First-principles data

formula & symmetry & case & theory & result \\
\hline
Ba$_{2}$CaCoV$_{2}$F$_{14}$ & C2/c & (100) slab, top layer a half layer of F, then Ba & r2SCAN+U & sphere-integrated magnetic moment of the topmost vanadium atoms 1.51 Bohr magnetons; sphere-integrated magnetic moment of the topmost cobalt atoms 2.62 Bohr magnetons \\
Y2Co & C2/m & (10-1) surface, ending in Y over Y and Co & r²SCAN & sphere-integrated magnetic moment of the topmost cobalt atoms 0.46 Bohr magnetons \\
CaFe2Sb2(PO4)6 & R-3 & (10-14) surface, ending in half a plane of O over 2 O and FeSb & r2SCAN+U & sphere-integrated magnetic moment of the topmost iron atoms 3.84 Bohr magnetons \\
Yb$_{2}$Cr$_{2}$C$_{3}$ & C2/m & (100) slab, top layer C, then Cr & r²SCAN & sphere-integrated magnetic moment of the topmost chromium atoms 1.83 Bohr magnetons \\
BaCuO$_{2}$ & Cmcm & (010) slab, top layer O, then Ba & r²SCAN & sphere-integrated magnetic moment of the topmost copper atoms 0.45 Bohr magnetons \\
Zr4NbGa3 & I4/mcm & (101) surface, ending in Zr over Ga & r²SCAN & sphere-integrated magnetic moment of the topmost zirconium atoms 0.43 Bohr magnetons \\
SrV$_{2}$O(PO$_{4}$)$_{2}$ & Pnma & (100) slab, top layer Sr, then O, a half layer of O and P & r2SCAN+U & sphere-integrated magnetic moment of the topmost vanadium atoms 1.37 Bohr magnetons \\
NiCu$_{3}$ & R$\bar{3}$m & (10$\bar{1}$4) slab, top layer NiCu$_{3}$, then NiCu$_{3}$ & r²SCAN & sphere-integrated magnetic moment of the topmost nickel atoms 0.57 Bohr magnetons \\